{"formula": "LaYRu₄P₄", "sg": "P4/mmm", "xc": "r2SCAN", "nearest-neighbour bond length d(Ru–P) [Å]": 2.32, "nearest-neighbour bond length d(Y–P) [Å]": 3.10, "nearest-neighbour bond length d(La–P) [Å]": 3.26}
{"formula": "Pa₂Pu₃ZrN₆", "sg": "C2/m", "xc": "r2SCAN", "nearest-neighbour bond length d(Zr–N) [Å]": 2.33, "nearest-neighbour bond length d(Pa–N) [Å]": 2.37, "nearest-neighbour bond length d(Pu–N) [Å]": 2.52}
{"formula": "HfZrRh", "sg": "I4mm", "xc": "r2SCAN", "nearest-neighbour bond length d(Hf–Rh) [Å]": 2.81, "nearest-neighbour bond length d(Zr–Rh) [Å]": 2.87}
{"formula": "BiSb₇", "sg": "Pm", "xc": "r2SCAN+rVV10", "first-neighbor distance r(Sb–Sb) [Å]": 2.91, "nearest-neighbour bond length d(Bi–Sb) [Å]": 2.99}
{"formula": "KThCl₅", "sg": "C2/c", "xc": "r2SCAN+rVV10", "nearest-neighbour bond length d(Th–Cl) [Å]": 2.63, "nearest-neighbour bond length d(K–Cl) [Å]": 3.12}
{"formula": "TlLaSnBr₆", "sg": "P3̄1c", "xc": "r2SCAN+rVV10", "nearest-neighbour bond length d(La–Br) [Å]": 2.95, "nearest-neighbour bond length d(Sn–Br) [Å]": 2.96, "nearest-neighbour bond length d(Tl–Br) [Å]": 3.27}
{"formula": "Li₂Tl₂NpS₄", "sg": "C2/m", "xc": "r2SCAN", "nearest-neighbour bond length d(Li–S) [Å]": 2.41, "nearest-neighbour bond length d(Np–S) [Å]": 2.71, "nearest-neighbour bond length d(Tl–S) [Å]": 3.27}
{"formula": "YMg4Ir", "sg": "Pmma", "xc": "r2SCAN", "nearest-neighbour bond length d(Mg–Ir) [Å]": 2.64, "nearest-neighbour bond length d(Y–Ir) [Å]": 2.75}
{"formula": "BiNiPuO₆", "sg": "P3̄1c", "xc": "r2SCAN+U", "nearest-neighbour bond length d(Pu–O) [Å]": 2.01, "nearest-neighbour bond length d(Ni–O) [Å]": 2.07, "nearest-neighbour bond length d(Bi–O) [Å]": 2.35}
{"formula": "Bi₂TeS₅", "sg": "Cmcm", "xc": "r2SCAN+rVV10", "nearest-neighbour bond length d(Te–S) [Å]": 2.35, "nearest-neighbour bond length d(Bi–S) [Å]": 2.59}
{"formula": "Ti₂PdSn", "sg": "P4/mmm", "xc": "r2SCAN", "nearest-neighbour bond length d(Pd–Sn) [Å]": 2.85, "first-neighbor distance r(Ti–Ti) [Å]": 2.85}
{"formula": "MgZr₂TaN₄", "sg": "P2/m", "xc": "r2SCAN", "nearest-neighbour bond length d(Mg–N) [Å]": 2.18, "nearest-neighbour bond length d(Ta–N) [Å]": 2.18, "nearest-neighbour bond length d(Zr–N) [Å]": 2.25}
{"formula": "SrAg₂PdF₆", "sg": "P2₁/c", "xc": "r2SCAN", "nearest-neighbour bond length d(Pd–F) [Å]": 1.96, "nearest-neighbour bond length d(Ag–F) [Å]": 2.26, "nearest-neighbour bond length d(Sr–F) [Å]": 2.44}
{"formula": "BaGe₂F₆", "sg": "C2/c", "xc": "r2SCAN", "nearest-neighbour bond length d(Ge–F) [Å]": 1.85, "nearest-neighbour bond length d(Ba–F) [Å]": 2.66}
{"formula": "W₃Mn", "sg": "Pm3̄n", "xc": "r2SCAN", "first-neighbor distance r(W–W) [Å]": 2.47, "nearest-neighbour bond length d(W–Mn) [Å]": 2.77}
{"formula": "ZrAu₄Zn₃", "sg": "R3̄m", "xc": "r2SCAN", "nearest-neighbour bond length d(Au–Zn) [Å]": 2.64, "nearest-neighbour bond length d(Zr–Au) [Å]": 2.88}